First-principles data

## tetragonal Ni6GaGe [P4/mmm]
r2SCAN meta-GGA results
total magnetization: 1.33 μB per formula unit

## tetragonal Fe6CoAl [P4/mmm]
DFT-LDA results
total magnetic moment: 14.42 μB per formula unit

## tetragonal Au3Mn2 [I4/mmm]
DFT (PBEsol) results
remark: not the ground state
total spin moment per formula unit: 8.05 μB

## orthorhombic Zn2HfZrN4 [Pmc21]
r2SCAN meta-GGA results
total magnetic moment per formula unit: 0.00 μB